{"compound": "TiSc2SrO6", "space_group": "No. 155", "method": "PBEsol", "conventional cell volume (hexagonal axes, Z = 3) [Å³]": 370.9, "volume per atom [Å³]": 12.36}
{"compound": "Ta2CrMn2Co", "space_group": "C2/m", "method": "HSE06", "conventional cell volume [Å³]": 153.7, "number of formula units Z": 2}